{"compound": "Li18Cd11Sn9AsHS39", "space_group": "P1", "method": "r2SCAN meta-GGA", "formation energy [eV/atom]": -0.9}
{"compound": "trigonal Ba3NbSn2O9", "space_group": "P-3m1", "method": "DFT (PBEsol)", "formation energy [eV/atom]": -2.5}
{"compound": "rhombohedral LaInSe2", "space_group": "R3m", "method": "DFT-LDA", "remark": "doubtful: it includes the strain energy of another functional's geometry", "formation energy [eV/atom]": -1.2}
{"compound": "tetragonal La6PtAg", "space_group": "I4/mmm", "method": "r2SCAN meta-GGA", "formation energy [eV/atom]": -0.4}
{"compound": "cubic Li2AuIn", "space_group": "F-43m", "method": "r2SCAN meta-GGA", "formation energy [eV/atom]": -0.5}
{"compound": "orthorhombic MnNiSn", "space_group": "Cmcm", "method": "r2SCAN meta-GGA", "formation energy [eV/atom]": -0.2}
{"compound": "triclinic Sn3Se3S2Te", "space_group": "P1", "method": "r²SCAN+rVV10", "formation energy [eV/atom]": -0.4}
{"compound": "TiSiO4", "space_group": "Cmmm", "method": "HSE06 hybrid DFT", "remark": "doubtful: it includes the strain energy of another functional's geometry", "formation energy [eV/atom]": -3.0}